Calculated properties

glassy Fe84P16 (at.%) by DFT-r2SCAN (remark: a learned potential made the glass; this method failed its lab check) → κL(300 K) 0.93 W/m-K
glassy Fe71B23C6 (at.%) by DFT-r2SCAN (remark: a learned potential made the glass; this method failed its lab check) → κL(300 K) 0.90 W/m-K
glassy Fe66Co14W10P10 (at.%) by DFT-r2SCAN (remark: a learned potential made the glass; some cells are partly ordered; this method failed its lab check) → κL(300 K) 0.76 W/m-K
glassy Fe50Co24B26 (at.%) by DFT-r2SCAN (remark: a learned potential made the glass; this method failed its lab check) → κL(300 K) 0.87 W/m-K